- GdZrIr2H4 in Amm2, No. 38, element: H: a learned potential, harmonic, on a structure that the potential relaxed and DFT didn't MLIP ratio of the top to the bottom of the first phonon gap (1 if gapless) 3.46, vibrational zero-point energy calculated with a machine learning force field 124.1 meV atom⁻¹, harmonic lattice entropy at 298 K from ML force field phonons 166.4 J/(mol K), average vibrational frequency of H from a machine-learning potential 1210 1/cm, rms displacement of H along one axis at 298 K from a machine-learned potential 0.138 Å
- Ba3SrN2Br2 in Pm: PBEsol average linear CTE at 300 K 16.45 ×10⁻⁶ K⁻¹, Grüneisen parameter at 300 K 1.501, Cp at 300 K 195.44 J/(mol K), S_298.15 333.92 J/(mol K)
- Rb2BaTe2 in P-3m1, No. 164, element: Ba: PET-MAD, harmonic (on a structure that the potential relaxed and DFT didn't) MLIP ratio of the top to the bottom of the first phonon gap (1 if gapless) 1, vibrational zero-point energy calculated with a machine learning force field 13.5 meV atom⁻¹, harmonic lattice entropy at 298 K from ML force field phonons 265.5 J/(mol K), harmonic vibrational heat capacity at T = 298 K using a machine-learning force field (MLFF) 123.5 J/(mol K), average vibrational frequency of Ba from a machine-learning potential 66 1/cm, rms displacement of Ba along one axis at 298 K from a machine-learned potential 0.139 Å
- CaAlGeH in P3m1, No. 156, temperature: 300: self-consistent phonons (a learned potential corrected by r2SCAN, on DFT's structure as the potential relaxed it when warm) SCPH vibrational entropy S_vib at 300 K (r2SCAN-corrected potential) 94.8 J/(mol K), temperature above which the structure is dynamically stable by SCPH with a machine-learning potential corrected to r2SCAN 0.0 K
- BaBe2(PO4)2 in C2/c, No. 15, element: Ba: a learned potential, harmonic, at constant volume, on a structure that the potential relaxed and DFT didn't harmonic vibrational heat capacity at T = 298 K using a machine-learning force field (MLFF) 194 J/(mol K)
- ZnWN2 in P63mc, temperature: 300: PET-MAD, anharmonic (SCPH), at 300 K, on a structure that the potential relaxed and DFT didn't volume at 300 K from SCPH with a machine-learned potential 10.56 Å3/atom, vibrational entropy at 300 K by SCPH in a learned potential 73.2 J/(mol K)
- LiTaH4 in I41/amd, element: H: r2SCAN, harmonic upper edge divided by lower edge of the lowest-frequency gap in the r2SCAN phonon spectrum (set to 1 without a gap) 1.82, zero-point energy (r2SCAN) 161.4 meV atom⁻¹, vibrational contribution to the entropy at 298 K using the r²SCAN functional 63.0 J/(mol K), average vibrational frequency of H (r2SCAN) 1189 1/cm, average force constant of the H atoms from the r2SCAN meta-GGA 90 N/m, 1D u_rms(H) at 0 K (r2SCAN) 0.1254 Å
- HfTa3B8 in P6/mmm, No. 191: PET-OMAD-S (machine-learned potential) average linear CTE at 300 K 6.543 ×10⁻⁶ K⁻¹, Grüneisen parameter at 300 K 1.692, Cp at 300 K 202.0 J/(mol K), S_298.15 188.6 J/(mol K)
- Li3NiUO5 in Cm, No. 8: PET-OMat, quasi-harmonic to first order, at constant pressure (on a structure that the potential relaxed and DFT didn't) heat capacity at constant pressure at 300 K by a learned potential 206 J/(mol K)
- antifluorite potassium telluride (K2Te): PBEsol wavenumber of the lowest-lying optical phonon at the Brillouin zone centre (negative if imaginary) 104.9 1/cm, average linear CTE at 300 K 27.64 ×10⁻⁶ K⁻¹, Grüneisen parameter at 300 K 1.291, Cp at 300 K 75.96 J/(mol K), S_298.15 144.60 J/(mol K)
- zinc-blende BP in F-43m, at 10 GPa: PBEsol average linear CTE at 300 K 2.053 ×10⁻⁶ K⁻¹, Grüneisen parameter at 300 K 0.598, Cp at 300 K 28.02 J/(mol K), S_298.15 18.988 J/(mol K); vs experimental value: BP (F-43m) at ambient pressure: heat capacity = 29.6 J/(mol K) (300 K); BP (cubic, F-43m) at ambient pressure: standard entropy = 6.4 cal/(mol K) (298 K); BP (zincblende, F-43m) at ambient pressure: linear thermal expansion coefficient = 3.65 10⁻⁶/K
- potassium tetraselenotungstate (K2WSe4) in Pnma, No. 62, element: K: a learned potential, harmonic, at constant volume, on a structure that the potential relaxed and DFT didn't harmonic vibrational heat capacity at T = 298 K using a machine-learning force field (MLFF) 166.6 J/(mol K)